DFT results

Mg3CdO4 (Cmmm); DFT (PBEsol); unit cell volume (16 atoms) 165.8 Å³; volume per atom 10.36 Å³
Cu2HfZr2S8 (No. 12); DFT (PBEsol); unit cell volume (Z = 2) 505.3 Å³; volume per atom 19.43 Å³
PbAl2S4 (No. 97); DFT (PBEsol); unit cell volume (Z = 2) 313.6 Å³
NdNiIn4 (Cmcm); r2SCAN meta-GGA; unit cell volume 537.4 Å³; number of atoms in the cell 24
double perovskite Sr2ScTaO6 (No. 14); r2SCAN meta-GGA; unit cell volume 262.0 Å³; number of formula units Z 2; volume per atom 13.10 Å³
HgLi3 (No. 139); DFT (PBE); unit cell volume (8 atoms) 139.3 Å³
TaNO (C2/m); CHGNet 0.3.0+D3(BJ) (machine-learned potential); unit cell volume (24 atoms) 324.8 Å³; volume per atom 13.53 Å³
MoFe2ScN (No. 123); DFT (PBEsol); unit cell volume 60.38 Å³; number of atoms in the cell 5
GeSiO4 (Cmmm); SevenNet-l3i5+D3(BJ) (machine-learned potential); unit cell volume 103.6 Å³; number of formula units Z 2
Bi3AsS6 (No. 160); MACE-MPA-0+D3(BJ) (machine-learned potential); unit cell volume (hexagonal axes) 727.9 Å³; number of atoms in the cell 30; volume per atom 24.26 Å³
ZrTaC2 (No. 166); DFT (PBE); unit cell volume (hexagonal axes, Z = 6) 289.4 Å³; volume per atom 12.06 Å³
Nb2MnPd (No. 139); r2SCAN meta-GGA; unit cell volume (8 atoms) 132.2 Å³
Mg3Zn3GeO8 (No. 12); rigid-ion Morse (force field); unit cell volume (30 atoms) 297.7 Å³
Heusler Ru2MnSi; revPBE; unit cell volume (Z = 4) 209.0 Å³; volume per atom 13.06 Å³
Na2CdBr4 (No. 65); DFT-LDA; unit cell volume (Z = 2) 375.5 Å³
Ca2Mg(BO3)2 (No. 12); r2SCAN meta-GGA; unit cell volume 227.3 Å³; number of atoms in the cell 22